{"compound": "La3Ag5Zn6", "space_group": "Immm, orthorhombic", "method": "r²SCAN", "volume of the unit cell [Å³]": 574.6, "number of atoms in the cell": 28, "volume per atom [Å³]": 20.52}